Simulation summary

| Compound | Symmetry | Functional | Result |
|---|---|---|---|
| Ba3O2At2 | C2/m | r2SCAN+rVV10 | distance to the convex hull 22 meV atom⁻¹; D_calc 6.11 g/cm^3; ΔH_f (incl. SOC) -2.397 eV atom⁻¹ |
| Cd5Se4S | P3m1 | r2SCAN+rVV10 | distance to the convex hull 5 meV atom⁻¹; cohesive energy E_c 2.79 eV atom⁻¹; D_calc 5.45 g/cm^3 |